With HSE, we obtain for TiCs2Br4Cl2 (space group I4/mmm) (keeping the Rb2TiBr4Cl2 lattice) a theoretical lowest direct band-gap energy E_dir of 2.627 eV.

With vdW-DF3-opt2, we obtain for half-Heusler PbPtHf a theoretical lowest direct band-gap energy E_dir of 0.738 eV.

Calculations on Pb3CdSe4 (space group C2/m) (-2.25% biaxial strain in the (010) plane, other dimensions held) with HSE12 yield a theoretical lowest direct band-gap energy E_dir of 1.401 eV.

Calculations on NaRbTeBr6 (space group P312) with HSE yield a theoretical lowest direct band-gap energy E_dir of 3.391 eV.